First-principles data

Within HSE06, a random mixed crystal of ZnGaRhO4 [Fd-3m] is found to have a calculated band gap of 3.5 eV.